Calculated properties

With r2SCAN meta-GGA, we obtain for ordered Ba0.5Sr0.5H2 (P4/mmm, no. 123) a G of 22 GPa and a Young modulus of 53 GPa.